| compound | symmetry | theory | Curie temp. [K] | magnetic transition temperature (MFA) [K] | Weiss temperature [K] | width of the magnon spectrum [meV] |
|---|---|---|---|---|---|---|
| silver cobalt aluminum fluoride Ag2CoAlF7 | P-1, No. 2 | r²SCAN+U | 7.9 | 19 | -19 | 3.4 |